Calculated properties

crystal & symmetry & system & method & result \\
\hline
Zn5SeS4 & P3m1 & S vacancy & r²SCAN+rVV10, against HSE06's band edges & donor level below the CBM 1.94 eV; acceptor ionization energy 2.31 eV; deepest defect level measured from the nearest band edge 0.84 eV \\
tetragonal Ti2FeIr9 & P4/mmm, no. 123 & - & r²SCAN & maximum ρλ over the transport axes 12.3 ×10⁻¹⁶ Ω m²; spin polarization of the current -2 % \\